Dy2Ni2Hg [Cmmm] by DFT-r2SCAN => unit-cell volume (Z = 2) 196.6 Å³